DFT results

r2SCAN+rVV10 with HSE06 band edges predicts that Pna21 ZnGeN2(010) on F-43m ZnSe(110) has a valence band step from the substrate to the film of -0.793 eV and a conduction band step from the substrate to the film of 0.129 eV. r2SCAN gives Ba₂ZrGeO₆ in Fm3̄m a calculated E_g of 4.49 eV.